Crystal & Symmetry & Case & Theory & Result & observed \\
\hline
MnPd₅Zn₄ & P4/mmm & - & r2SCAN & plasma frequency ω_p 4.33 eV; Fermi-surface rms average of v_F 7.16 ×10⁵ m/s; ρ_0 × λ 19.7 ×10⁻¹⁶ Ω m²; minimum unscreened plasma frequency 4.26 eV; largest intraband plasma frequency 4.36 eV; product of resistivity and electron mean free path along the most favourable axis 19.6 ×10⁻¹⁶ Ω m² & - \\
La₂CoTi₃O₁₀ & I4̄m2 & - & r2SCAN+U & ΔE to next VB (same spin) 0.27 eV & - \\
Cu₂MgS₂ & P3̄m1 & - & r2SCAN & electric field gradient V_zz at Cu 0.32 ×10²¹ V/m²; η_Q(Cu) 0.00; Cu quadrupolar coupling constant C_Q (absolute value) 1.68 MHz; highest pure quadrupole resonance frequency of copper 0.841 MHz; electric field gradient V_zz at Mg 0.154 ×10²¹ V/m²; η_Q(Mg) 0.00 & - \\
YAg₂BiS₄ & P2/m & - & r2SCAN & m_e* 0.27 m_0 & - \\
(NO)F·4HF & Cc & (121)-oriented surface & r2SCAN+rVV10 & surface formation energy 0.18 J m-2 & - \\
Cd₁₂Ge₁₇B₈O₅₈ & P4̄ & - & r2SCAN+rVV10 & calculated bandgap energy 2.67 eV & Cd12Ge17B8O58 (phase not stated): band gap 4.27 eV (powder) \\
Fe2Mo3O8 & Cmc21 & - & r2SCAN+U shifted to the HSE06 gap & n_a(589 nm) 3.12; refractive index for 589 nm light polarised parallel to the b-axis 3.28; n_c(589 nm) 2.64 & - \\
Ba₂MoO₄ & Immm & - & r2SCAN+U & average volume per atom 15.8 A^3/atom & - \\